Computed values

1. Ba<sub>2</sub>PtAu<sub>3</sub> (space group Pmm2): r2SCAN meta-GGA elastic constant (C44) 14.3 GPa, elastic constant (C55) 20.4 GPa, elastic constant (C66) 21.7 GPa
2. Cu<sub>4</sub>MnS<sub>5</sub> (space group I-4): r2SCAN meta-GGA elastic constant (C11) 97.5 GPa, elastic constant (C12) 66.4 GPa, elastic constant (C13) 74.6 GPa, elastic constant (C33) 96.2 GPa, elastic constant (C44) 26.1 GPa, elastic constant (C66) 20.3 GPa
3. Pt<sub>2</sub>Ge<sub>3</sub> (space group Pnma): r2SCAN meta-GGA elastic constant (C44) 51.9 GPa, elastic constant (C55) 93.8 GPa, elastic constant (C66) 91.0 GPa
4. Ba<sub>2</sub>Eu<sub>3</sub>Cu<sub>2</sub>Mn<sub>2</sub>O<sub>12</sub> (space group I4/mmm): r²SCAN+U elastic constant (C11) 271 GPa, elastic constant (C12) 115 GPa, elastic constant (C13) 78.6 GPa, elastic constant (C33) 183 GPa, elastic constant (C44) 68.2 GPa, elastic constant (C66) 98.5 GPa